Within r2SCAN meta-GGA, 6H-perovskite Ba3GdRu2O9 is found to have a barium phonon band centre of 88 1/cm, a gadolinium phonon band centre of 151 1/cm, a ruthenium phonon band centre of 266 1/cm and an oxygen phonon band centre of 374 1/cm.